r²SCAN predicts that Sr2PtGa7 in P-4m2 has a Vzz at the Sr nucleus of -1.81 ×10²¹ V/m², an asymmetry parameter of the electric field gradient at Sr of 0.01, a magnitude of CQ(Sr) of 13.3 MHz and a frequency of the uppermost Sr NQR line of 2.22 MHz.
r2SCAN+U gives Sr2TaVO6 in P2_1/c a Vzz at the Sr nucleus of -2.16 ×10²¹ V/m², an asymmetry parameter of the electric field gradient at Sr of 0.14, a magnitude of CQ(Sr) of 15.9 MHz, a frequency of the uppermost Sr NQR line of 2.65 MHz, a Vzz at the Ta nucleus of -11.9 ×10²¹ V/m² and an asymmetry parameter of the electric field gradient at Ta of 0.63.
r²SCAN predicts that TbMoO4F in P21/c has a Vzz at the Mo nucleus of 5.59 ×10²¹ V/m², an asymmetry parameter of the electric field gradient at Mo of 0.77, a magnitude of CQ(Mo) of 2.97 MHz, a frequency of the uppermost Mo NQR line of 0.817 MHz, a Vzz at the F nucleus of -2.60 ×10²¹ V/m² and an asymmetry parameter of the electric field gradient at F of 0.76.
r²SCAN predicts that K9Sm3Si12O32F2 in P-1 has a Vzz at the F nucleus of 0.59 ×10²¹ V/m² and an asymmetry parameter of the electric field gradient at F of 0.81.
r²SCAN gives CaRh4In3 in P4/mmm a Vzz at the Ca nucleus of 0.21 ×10²¹ V/m², an asymmetry parameter of the electric field gradient at Ca of 0.00, a magnitude of CQ(Ca) of 0.210 MHz, a frequency of the uppermost Ca NQR line of 0.045 MHz, a Vzz at the Rh nucleus of -0.54 ×10²¹ V/m² and an asymmetry parameter of the electric field gradient at Rh of 0.40.
r²SCAN predicts that Gd4NS3Cl3 in P6_3mc has a Vzz at the N nucleus of 1.11 ×10²¹ V/m², an asymmetry parameter of the electric field gradient at N of 0.02, a magnitude of CQ(N) of 0.549 MHz, a frequency of the uppermost N NQR line of 0.414 MHz, a Vzz at the S nucleus of 1.83 ×10²¹ V/m² and an asymmetry parameter of the electric field gradient at S of 0.97.
r²SCAN predicts that BaHg2F8 in I422 has a Vzz at the Ba nucleus of -10.5 ×10²¹ V/m², an asymmetry parameter of the electric field gradient at Ba of 0.00, a magnitude of CQ(Ba) of 59.9 MHz, a frequency of the uppermost Ba NQR line of 29.9 MHz, a Vzz at the F nucleus of 18.3 ×10²¹ V/m² and an asymmetry parameter of the electric field gradient at F of 0.12.
r²SCAN gives Ni2PdSe4 in P-1 a Vzz at the Ni nucleus of -5.40 ×10²¹ V/m², an asymmetry parameter of the electric field gradient at Ni of 0.56, a magnitude of CQ(Ni) of 21.1 MHz and a frequency of the uppermost Ni NQR line of 11.1 MHz.
r²SCAN gives NaNdP4O12 in P2_1/c a Vzz at the Na nucleus of 0.65 ×10²¹ V/m², an asymmetry parameter of the electric field gradient at Na of 0.55, a magnitude of CQ(Na) of 1.64 MHz and a frequency of the uppermost Na NQR line of 0.862 MHz.
r²SCAN predicts that SrCa4Co2N4 in P4/ncc has a Vzz at the Sr nucleus of 14.8 ×10²¹ V/m², an asymmetry parameter of the electric field gradient at Sr of 0.00, a magnitude of CQ(Sr) of 109 MHz, a frequency of the uppermost Sr NQR line of 18.2 MHz, a Vzz at the Ca nucleus of -3.37 ×10²¹ V/m² and an asymmetry parameter of the electric field gradient at Ca of 0.59.
r2SCAN+U predicts that Ce2SeF4 in R-3m has a Vzz at the Se nucleus of -0.89 ×10²¹ V/m² and an asymmetry parameter of the electric field gradient at Se of 0.41.
r²SCAN predicts that Sc3P2S in Immm has a Vzz at the P nucleus of 0.28 ×10²¹ V/m², an asymmetry parameter of the electric field gradient at P of 0.49, a Vzz at the S nucleus of -0.53 ×10²¹ V/m², an asymmetry parameter of the electric field gradient at S of 0.82, a magnitude of CQ(S) of 0.893 MHz and a frequency of the uppermost S NQR line of 0.494 MHz.